Computed values

Within HSE06, Zr2MoAu (Fm-3m) is found to have a heat of formation of -0.24 eV per atom.
Within r2SCAN+rVV10, triclinic GeBPO$_5$ (P$\bar{1}$) is found to have a heat of formation of -2.19 eV per atom.